Computed values

r2SCAN run on Zr2ZnAs (P21/m, monoclinic) (remark: the crystal is unstable) finished: −ΔE_rxn for H2 uptake = 1.53 eV per molecule